Crystal & Space group & Case & Theory & Remark & Result \\
\hline
MoRu5Si4 & P4/mmm & - & HSE06 hybrid DFT & - & calculated band gap 0.00 eV \\
cesium strontium manganese chloride Cs$_2$SrMnCl$_6$ & Fm$\bar{3}$m & - & HSE06 hybrid DFT & - & sizes of the largest moments within atomic spheres (Mn) 4.49 μB \\
Sc$_2$S$_{1.9}$Se$_{1.1}$ & Fddd & random alloy & r2SCAN meta-GGA & - & mixing energy 6.4 meV/atom; interaction parameter 0.046 eV per shared site; density 3.53 g/cm³; volume above Vegard's law 0.0 % \\
Zn$_3$SiAs$_4$ & Pmn2$_1$ & - & r2SCAN meta-GGA & - & plasma frequency 3.22 eV; rms Fermi velocity 4.32 ×10⁵ m/s; resistivity times mean free path 22.5 ×10⁻¹⁶ Ω m²; lowest plasma frequency 2.72 eV; highest plasma frequency 3.56 eV; resistivity times mean free path along best axis 18.3 ×10⁻¹⁶ Ω m² \\
Ca$_2$Ir$_2$GaSn$_3$ intermetallic & Cm & - & r2SCAN meta-GGA & - & states at the Fermi level per eV per atom of its element (Ca 3d) 0.29; states at the Fermi level per eV per atom of its element (Ir 5d) 0.42; states at the Fermi level per eV per atom of its element (Ga 4s) 0.040; states at the Fermi level per eV per atom of its element (Ga 4p) 0.31; states at the Fermi level per eV per atom of its element (Sn 5s) 0.037; states at the Fermi level per eV per atom of its element (Sn 5p) 0.34 \\
lanthanum copper germanide La$_2$Cu$_2$Ge$_3$ & Cmcm & (010) facet & r2SCAN meta-GGA & - & surface energy 1.14 J/m² \\
MoAl$_{12}$ intermetallic & Im$\bar{3}$ & - & r²SCAN+rVV10 & - & shear modulus 65 GPa; Young's modulus 160 GPa \\
La$_4$Sb$_2$PN$_2$ & C2/m & - & r²SCAN+rVV10 & - & states at the Fermi level 0.28 per eV per atom \\
C$_4$H$_8$N$_4$ & P2$_1$/c & - & r²SCAN+rVV10 & - & hole mass (normal to the bc plane) 3.6 m_e; hole mass (along b) 6.5 m_e; hole mass (along c) 15 m_e \\
praseodymium iridium telluride Pr$_3$IrTe$_4$ & Cc & - & r²SCAN+rVV10 & 4f moments left out & net moment 0.00 μB per atom \\
FeNi$_3$ intermetallic & P6$_3$/mmc & (10$\bar{1}$1) facet, terminated by FeNi over 2 Ni & r2SCAN meta-GGA & - & work function 4.41 eV \\
Nb3Si & Pmmn & - & MS-PBEl & - & energy of formation -0.19 eV per atom \\
strontium aluminum tungsten oxide Sr$_3$Al$_2$WO$_9$ & P$\bar{3}$m1 & holes & HSE06 with spin–orbit coupling & - & Seebeck coefficient at 600 K (doping 1e+18 per cm³) 754 μV/K; Seebeck coefficient at 600 K (doping 1e+19 per cm³) 557 μV/K; Seebeck coefficient at 600 K (doping 1e+20 per cm³) 364 μV/K; Seebeck coefficient at 600 K (doping 1e+21 per cm³) 198 μV/K \\
GaAl$_5$ intermetallic & P$\bar{3}$m1 & - & r2SCAN meta-GGA & - & elastic constant (C11) 125 GPa; elastic constant (C12) 63.5 GPa; elastic constant (C13) 66.7 GPa; elastic constant (C33) 134 GPa; elastic constant (C44) 27.6 GPa; elastic constant (C14) -3.3 GPa \\
tin iridium selenide SnIrSe & Pbca & - & optB86b-vdW & - & energy of formation -0.37 eV per atom \\
YRhO3 & Pnma & (001) surface & r2SCAN meta-GGA & may be polar & surface energy 2.13 J/m² \\
scandium tin bismuth telluride Sc$_6$SnBi$_2$Te$_3$ & C2/m & - & r²SCAN+rVV10 & - & states at the Fermi level per eV per atom of its element (Te 5p) 0.055 \\
GaNbO3 & R32 & - & the learned potential PET-MAD, at its own relaxed structure and not DFT's & - & volume in a learned potential, at its own relaxed structure 10.64 Å³ per atom; formation energy in a learned potential, at its own relaxed structures -2.128 eV per atom; energy above rivals in a learned potential, at its own relaxed structures 253 meV per atom \\
Al$_6$PAs$_2$Sb$_3$ & P3m1 & (0001) in-plane biaxial strain of +0.75% & r2SCAN meta-GGA & - & strain normal to the (0001) plane -0.318 % \\
ZnAl2SiN4 & Pmn21 & - & r2SCAN meta-GGA & - & energy of formation -1.30 eV per atom \\
lanthanum silver silicide La$_2$AgSi$_2$ & C2/m & (001) facet, terminated by Si over La & r2SCAN meta-GGA & - & work function 2.68 eV \\
C$_{10}$H$_7$Cl$_2$NO & P$\bar{1}$ & - & r²SCAN+rVV10 & - & elastic constant (C44) 5.6 GPa; elastic constant (C55) 6.5 GPa; elastic constant (C66) 4.8 GPa; elastic constant (C14) 1.0 GPa; elastic constant (C15) 1.7 GPa; elastic constant (C16) 1.1 GPa \\
AgCdInCl6 & P-31c & - & r²SCAN+rVV10 & - & volume 24.4 Å³ per atom \\
YCu$_6$O$_8$Cl & Fm$\bar{3}$m & - & r2SCAN meta-GGA & - & reflectance (450 nm) 27 %; reflectance (550 nm) 25 %; reflectance (633 nm) 27 %; reflectance (650 nm) 28 % \\